DFT results

Cs2RbCo(CN)6 (P21/c), (001) surface, ending in half a plane of Cs2N2 over C, from the bulk band edges by r2SCAN => surface ionization energy 6.53 eV